* Ga2 La3 Ni2 (space group Pbcm): r2SCAN meta-GGA second-order elastic constant C$_{11}$ 96.1 GPa, second-order elastic constant C$_{12}$ 47.1 GPa, second-order elastic constant C$_{13}$ 55.1 GPa, second-order elastic constant C$_{22}$ 104 GPa, second-order elastic constant C$_{23}$ 43.3 GPa, second-order elastic constant C$_{33}$ 99.4 GPa